K₂AgPdF₆ (Fm3̄m) by r²SCAN → L* (CIELAB colour) 59, a* -22, CIE b* -13, CIELAB chroma C* 25
MnI₃ (P6₃/mcm), spins parallel by HSE06 → computed bandgap 0.00 eV